DFT results

crystal  space group  system  theory  median v_g (heat carriers, lowest-κ direction) [km s⁻¹]  median τ_ph (heat carriers, lowest-κ direction) [ps]
BaY2Se4  Pnma  at 600 K  r2SCAN+rVV10  1.4  6.7
ordered PtSe₀.₅S₁.₅  C2/m  evaluated at temperature T = 300 K  r2SCAN+rVV10  0.97  100